{"formula": "FeRh3Al2", "sg": "P4/mmm", "xc": "r2SCAN", "volume of the conventional unit cell [Å³]": 79.60, "number of atoms in the cell": 6}
{"formula": "MoCo4", "sg": "C2/m", "xc": "EAM (force field)", "conventional cell volume (Z = 2) [Å³]": 120.9}
{"formula": "RbK2VO4", "sg": "I-42m", "xc": "r2SCAN", "unit cell volume (16 atoms) [Å³]": 306.2, "volume per atom [Å³]": 19.14}
{"formula": "LiPdAl2", "sg": "Fm-3m", "xc": "LDA", "unit-cell volume [Å³]": 215.8, "number of formula units Z": 4}
{"formula": "Ca2HfTiO6", "sg": "R3", "xc": "r²SCAN+U", "cell volume (hexagonal axes) [Å³]": 384.0, "number of formula units Z": 3, "volume per atom [Å³]": 12.80}
{"formula": "Y2MoNbSi2", "sg": "P-4m2", "xc": "PET-OMat-S (machine-learned potential)", "volume of the unit cell (6 atoms) [Å³]": 120.7}
{"formula": "KGaH4", "sg": "F-43m", "xc": "GAM", "unit-cell volume [Å³]": 424.9, "number of atoms in the cell": 24, "volume per atom [Å³]": 17.70}
{"formula": "Hf4CO", "sg": "P21/c", "xc": "r2SCAN", "volume of the unit cell [Å³]": 188.5, "number of formula units Z": 2, "volume per atom [Å³]": 15.71}
{"formula": "Zr3P", "sg": "P42/n", "xc": "r2SCAN", "unit cell volume (Z = 8) [Å³]": 631.4}
{"formula": "Ti2PtCuAl4", "sg": "Amm2", "xc": "r2SCAN", "unit cell volume [Å³]": 247.4, "number of atoms in the cell": 16}
{"formula": "CaSi2Al2", "sg": "P4/nmm", "xc": "HSE06", "cell volume [Å³]": 199.8, "number of atoms in the cell": 10}
{"formula": "GeSi5C6", "sg": "P3m1", "xc": "GFN1-xTB (tight binding)", "unit-cell volume [Å³]": 137.3, "number of formula units Z": 1}
{"formula": "Sc6In2GaS3", "sg": "C2/m", "xc": "r2SCAN", "volume of the unit cell (Z = 2) [Å³]": 487.9}
{"formula": "HfZrGe2O8", "sg": "I-4", "xc": "SevenNet-l3i5 (machine-learned potential)", "unit-cell volume [Å³]": 257.0, "number of formula units Z": 2, "volume per atom [Å³]": 10.71}
{"formula": "LiO8", "sg": "F222", "xc": "HSEsol", "cell volume V [Å³]": 357.6, "number of formula units Z": 4}
{"formula": "RbAuF6", "sg": "R-3", "xc": "vdW-DF-C09", "unit cell volume (hexagonal axes, 24 atoms) [Å³]": 367.0}
{"formula": "Ra3Si4P6", "sg": "P21/m", "xc": "r2SCAN", "unit-cell volume (26 atoms) [Å³]": 663.0}
{"formula": "CuAuCdSiTe4", "sg": "I-4", "xc": "sX-LDA", "unit-cell volume (Z = 2) [Å³]": 459.2}
{"formula": "CaScBi2", "sg": "R-3m", "xc": "PBEsol", "unit cell volume (hexagonal axes, 12 atoms) [Å³]": 351.9}
{"formula": "Cu2ScGaS4", "sg": "I-4", "xc": "MS0", "unit cell volume (16 atoms) [Å³]": 318.0}
{"formula": "CsCl-type NiHf", "xc": "LDA", "volume of the conventional unit cell (2 atoms) [Å³]": 30.00}
{"formula": "Na2HgSnSe4", "sg": "I-42m", "xc": "HSE06", "unit cell volume (16 atoms) [Å³]": 415.0}
{"formula": "Fe3GaAl2", "sg": "P4/mmm", "xc": "PBEsol", "unit cell volume (6 atoms) [Å³]": 69.11, "volume per atom [Å³]": 11.52}
{"formula": "Zr2Pb2C", "sg": "P-3m1", "xc": "r2SCAN", "volume of the conventional unit cell [Å³]": 113.4, "number of atoms in the cell": 5}